crystal, symmetry, theory, result
columbite titanium dioxide, -, r2SCAN, conventional cell volume (12 atoms) 122.6 Å³
MoS5V, #107, PBE, conventional cell volume (Z = 2) 426.3 Å³
C2CsK, #62, HSE06, conventional cell volume 441.8 Å³; number of formula units Z 4
N5PRb2, #69, r2SCAN, conventional cell volume (Z = 4) 641.1 Å³